Computed values

r2SCAN run on Nb5VSn2 [P-4m2] finished: Fermi-level density of states = 0.97 per eV per atom